MACE-MPA-0 (machine-learned potential) predicts that Ta₂Nb₂Ir₅ (space group Immm, No. 71) has a unit cell volume of 285.8 Å³, a number of atoms in the cell of 18 and a volume per atom of 15.88 Å³.

PET-OMat-S (machine-learned potential) predicts that ZrTa2C3 (space group I4/mmm) has a volume of the conventional unit cell (12 atoms) of 141.1 Å³.

DFT-PBEsol gives KIn3As2Se2 (space group P-4m2) a volume of the conventional unit cell of 252.7 Å³ and a number of atoms in the cell of 8.

MACE-MPA-0 (machine-learned potential) predicts that BaCaYSbO6 (space group F-43m) has a cell volume V (40 atoms) of 598.6 Å³.

WC gives K2Bi2O5 (space group P1) a conventional cell volume of 179.5 Å³ and a number of formula units Z of 1.

MACE-MPA-0+D3(BJ) (machine-learned potential) predicts that LiH₄PCO₃ (space group P2₁/c, No. 14) has a unit cell volume (Z = 4) of 406.3 Å³.

PET-OMat-S (machine-learned potential) predicts that HfNb₂WO₁₀ (space group P4mm, No. 99) has a conventional cell volume of 208.7 Å³ and a number of atoms in the cell of 14.

DFT-PBE gives CdZnTe₂ (space group P3m1, No. 156) a volume of the unit cell (4 atoms) of 131.3 Å³ and a volume per atom of 32.83 Å³.

r²SCAN+D3(BJ) predicts that NbW2SSe5 (space group Cm) has a unit cell volume of 369.3 Å³ and a number of atoms in the cell of 18.

DFT-HSE06 predicts that Sc₃InAlN₅ (space group I4mm, No. 107) has a unit-cell volume (20 atoms) of 221.1 Å³ and a volume per atom of 11.06 Å³.

DFT-r2SCAN predicts that TmCuS₂ (space group Pnma, No. 62) has a cell volume V (16 atoms) of 319.2 Å³ and a volume per atom of 19.95 Å³.

r²SCAN+D4 predicts that tetradymite-type Sb₂SeTe₂ has a cell volume V (hexagonal axes, Z = 3) of 467.0 Å³.

DFT-r2SCAN gives Cu₂MgGeSe₄ (space group I-4, No. 82) a cell volume V of 362.2 Å³, a number of formula units Z of 2 and a volume per atom of 22.64 Å³.

PET-OMat-S (machine-learned potential) gives GaAl₂BN₄ (space group R3m, No. 160) a unit cell volume (hexagonal axes) of 234.5 Å³ and a number of atoms in the cell of 24.

DFT-r2SCAN gives MgF₂ (space group Pa-3, No. 205) a unit-cell volume of 120.2 Å³, a number of formula units Z of 4 and a volume per atom of 10.02 Å³.

DFT-r2SCAN gives YAgAu₄ (space group P6/mmm, No. 191) a volume of the unit cell of 118.2 Å³ and a number of formula units Z of 1.

r²SCAN+D3(BJ) gives TeCl (space group P-1, No. 2) a volume of the unit cell (Z = 4) of 235.9 Å³.

revTPSS predicts that Zr₄AsC₂S (space group P-6m2, No. 187) has a unit-cell volume of 126.4 Å³ and a number of atoms in the cell of 8.

SCAN+rVV10 gives fluorite-type CoSi2 (space group Fm-3m) a conventional cell volume of 148.5 Å³ and a number of formula units Z of 4.

r²SCAN+U gives Cu₅I₂O₁₂ (space group C2/m, No. 12) a cell volume V of 468.9 Å³ and a number of atoms in the cell of 38.

MACE-MPA-0 (machine-learned potential) gives Ba₂ZrHfO₆ (space group P4/mmm, No. 123) a unit cell volume (10 atoms) of 151.5 Å³.

DFT-r2SCAN predicts that K₂Ca₂NClF₂ (space group R-3m, No. 166) has a conventional cell volume (hexagonal axes) of 452.2 Å³ and a number of formula units Z of 3.

DFT-PBEsol gives LaHf₂Zr (space group Pmm2, No. 25) a volume of the conventional unit cell of 96.91 Å³ and a number of atoms in the cell of 4.

PBE+D3(BJ) predicts that InGaSbAs (space group R3m, No. 160) has a volume of the conventional unit cell (hexagonal axes, 12 atoms) of 346.7 Å³ and a volume per atom of 28.89 Å³.

SevenNet-0 (machine-learned potential) gives CuHg₂GaSe₄ (space group I-42m, No. 121) a conventional cell volume of 423.2 Å³ and a number of atoms in the cell of 16.

DFT-PBEsol predicts that MgAl2O4 spinel (space group Fd-3m) has a conventional cell volume of 532.6 Å³, a number of formula units Z of 8 and a volume per atom of 9.511 Å³.

DFT-PBE gives Hf₂CSi (space group Pmmn, No. 59) a cell volume V of 126.4 Å³ and a number of formula units Z of 2.

MACE-MPA-0 (machine-learned potential) predicts that HfZr₂SiO₈ (space group I-4, No. 82) has a conventional cell volume (24 atoms) of 264.7 Å³.

PET-OMAD-S+D3(BJ) (machine-learned potential) gives Cs2TiI2Br4 (space group I4/mmm) a cell volume of 587.0 Å³ and a number of atoms in the cell of 18.

DFT-HSE06 gives In4Al3Sb6As (space group R3m) a conventional cell volume (hexagonal axes, Z = 3) of 1327 Å³ and a volume per atom of 31.60 Å³.

PET-OMat-S+D3(BJ) (machine-learned potential) gives ZrSiTe (space group P4/nmm, No. 129) a conventional cell volume of 121.6 Å³, a number of formula units Z of 2 and a volume per atom of 20.26 Å³.

SevenNet-0 (machine-learned potential) predicts that WMoGe₄ (space group Cmmm, No. 65) has a cell volume V of 185.6 Å³, a number of formula units Z of 2 and a volume per atom of 15.47 Å³.